Calculated properties

Ti8N5 in P-4m2, dilute As impurity by r2SCAN -> heat of solution of arsenic on the nitrogen sublattice 1.18 eV, heat of solution of arsenic on the nitrogen sublattice at the solubility limit 3.43 eV, misfit volume of substitutional arsenic on the nitrogen sublattice 18.7 Å³